Computed values

- In2GeF4 (#139): rev-vdW-DF2 ΔEf -1.9 eV/atom
- P-phase NaNbO3: vdW-DF3-opt2 ΔEf -2.7 eV/atom; vs experimental value: formation enthalpy = -1325 kJ/mol, or -2.747 eV/atom (rhombic, 298 K)
- Y12Cu5Sn (#71): r2SCAN ΔEf -0.2 eV/atom
- Sn3PO4F3 (R3): LDA (remark: doubtful: it includes the strain energy of another functional's geometry) ΔEf -2.2 eV/atom
- In5Al3PSb7 (Pmm2): HSE06 (remark: doubtful: it includes the strain energy of another functional's geometry) ΔEf -0.2 eV/atom
- Mo3Cr3Ga2 (#155): r2SCAN ΔEf 0.0 eV/atom
- Sr2MgSe3 (Immm): WC (remark: doubtful: it includes the strain energy of another functional's geometry) ΔEf -1.9 eV/atom
- C30H26I2N6Pd (P-1): r2SCAN+rVV10 ΔEf 0.0 eV/atom
- BaIr4Bi12 (Im-3): r2SCAN+rVV10 ΔEf -0.2 eV/atom
- FeCo4Al (C2/m): r2SCAN ΔEf -0.2 eV/atom
- rammelsbergite (NiAs2) (Pnnm): PBEsol ΔEf -0.3 eV/atom
- Mg2Ag2Ga (#36): r2SCAN ΔEf -0.1 eV/atom
- MgFe2B2 (#139): PBEsol (remark: not the ground state) ΔEf -0.2 eV/atom
- C15H12ClNO2 (#5): r2SCAN+rVV10 ΔEf -0.1 eV/atom
- BaTi6O12 (#12): r2SCAN+U ΔEf -3.3 eV/atom
- Na2GaAlO4 (I-4): mBEEF ΔEf -2.5 eV/atom
- Nb3PtN (#47): HSE06 ΔEf -0.7 eV/atom
- NbAgCo4 (F-43m): MACE-MPA-0 (machine-learned potential) ΔEf 0.0 eV/atom
- Sr3CdO4 (#167): r2SCAN ΔEf -2.4 eV/atom
- SnBi (#44): r2SCAN+rVV10 ΔEf 0.1 eV/atom
- cobalt blue (CoAl2O4): r2SCAN+U ΔEf -2.8 eV/atom; vs experimental value: formation enthalpy = -1946.8 kJ/mol, or -2.8825 eV/atom (cubic, 298 K)
- PtCu14Zn (#38): r2SCAN ΔEf -0.1 eV/atom
- SrZn2SiAs (#107): optB88-vdW ΔEf -0.4 eV/atom
- Ta2Pd (I4/mcm): PET-OMat-S (machine-learned potential) ΔEf -0.1 eV/atom